{"formula": "glassy Se0.42Ge0.36S0.22", "xc": "r²SCAN+rVV10", "remark": "a learned potential made the glass", "phonon entropy at 300 K [k_B per atom]": 4.38, "zero-point energy [meV/atom]": 33.1}
{"formula": "amorphous Ta50Al50", "xc": "r2SCAN meta-GGA", "remark": "a learned potential made the glass; some cells are partly ordered", "phonon entropy at 300 K [k_B per atom]": 3.73, "zero-point energy [meV/atom]": 38.4}
{"formula": "glassy silicon boron aluminum oxynitride (Si0.57B0.31Al0.12O1.411N0.249)", "xc": "r²SCAN+rVV10", "remark": "a learned potential made the glass", "phonon entropy at 300 K [k_B per atom]": 1.56, "zero-point energy [meV/atom]": 112}
{"formula": "glassy Se0.54Sb0.27Si0.19", "xc": "r²SCAN+rVV10", "remark": "a learned potential made the glass", "phonon entropy at 300 K [k_B per atom]": 4.76, "zero-point energy [meV/atom]": 31.4}
{"formula": "amorphous Hf60Al40 oxide", "xc": "r²SCAN+rVV10", "remark": "a learned potential made the glass", "phonon entropy at 300 K [k_B per atom]": 2.12, "zero-point energy [meV/atom]": 75.9}
{"formula": "glassy tin indium gallium oxide (In/(Sn+In+Ga) = 0.29, Ga/(Sn+In+Ga) = 0.08)", "xc": "r²SCAN+rVV10", "remark": "a learned potential made the glass", "phonon entropy at 300 K [k_B per atom]": 2.42, "zero-point energy [meV/atom]": 67.0}
{"formula": "glassy Ge0.42S0.35Se0.23", "xc": "r²SCAN+rVV10", "remark": "a learned potential made the glass", "phonon entropy at 300 K [k_B per atom]": 4.23, "zero-point energy [meV/atom]": 34.1}
{"formula": "glassy Hf0.42Al0.22La0.19Zr0.17O1.79", "xc": "r²SCAN+rVV10", "remark": "a learned potential made the glass", "phonon entropy at 300 K [k_B per atom]": 2.36, "zero-point energy [meV/atom]": 68.9}
{"formula": "glassy In0.73Al0.13Sn0.08Ga0.06O1.54", "xc": "r²SCAN+rVV10", "remark": "a learned potential made the glass", "phonon entropy at 300 K [k_B per atom]": 2.53, "zero-point energy [meV/atom]": 65.2}
{"formula": "glassy Hf0.74Sc0.26O1.87", "xc": "r²SCAN+rVV10", "remark": "a learned potential made the glass", "phonon entropy at 300 K [k_B per atom]": 2.39, "zero-point energy [meV/atom]": 67.6}
{"formula": "glassy Nb0.55Si0.45O2.27", "xc": "r²SCAN+rVV10", "remark": "a learned potential made the glass; the cells have voids", "phonon entropy at 300 K [k_B per atom]": 2.09, "zero-point energy [meV/atom]": 85.6}